Formula  Symmetry  Theory  Result
ordered Mg0.5Hg1.5GeSe4  C2  PET-OMat-S (machine-learned potential)  unit-cell volume 782.8 Å³; number of atoms in the cell 28
MgZn2O3  Cm  PBE  volume of the unit cell 294.7 Å³; number of atoms in the cell 24
H4MnNi  P4/mmm  PBEsol  cell volume (Z = 1) 33.77 Å³
AgBi3  Pm-3m  PBE  unit cell volume 115.7 Å³; number of formula units Z 1